RhBa2As [Amm2] by r2SCAN+rVV10 -> CIELAB lightness L* 73, colour parameter a* -3, b* coordinate in CIELAB colour space 4, C* (CIELAB color) 5
RhNiSc6 [I4/mmm] by DFT (r2SCAN) -> CIELAB lightness L* 71, colour parameter a* 3, b* coordinate in CIELAB colour space 2, C* (CIELAB color) 3
Sn2Ni3Ca2 [Pmma] by DFT (r2SCAN) -> CIELAB lightness L* 78, colour parameter a* -3, b* coordinate in CIELAB colour space 5, C* (CIELAB color) 6
TaTi3C2As2 [P3m1] by DFT (r2SCAN) -> CIELAB lightness L* 74, colour parameter a* 1, b* coordinate in CIELAB colour space 0.00, C* (CIELAB color) 1